We ran r²SCAN+rVV10 on ZrBS (space group Cmcm, no. 63) and found that its unit cell volume (Z = 4) is 172.7 Å³.